YBe[BO$_3$(OH)](OH) in P2$_1$ by HSE06 hybrid DFT -> calculated least direct gap 6.94 eV